DFT results

trigonal Br6CaCdMg in P312; r2SCAN+rVV10; net magnetic moment 0.00 μB/formula unit
hexagonal Be3O4Sr in P-62c; DFT-r2SCAN; net magnetic moment 0.00 μB/formula unit
tetragonal CaLaSe2 in P4/mmm; DFT-r2SCAN; net moment per formula unit 0.00 μB
monoclinic CoFO2Sr in P2_1; r2SCAN+U; net magnetic moment 0.00 μB per formula unit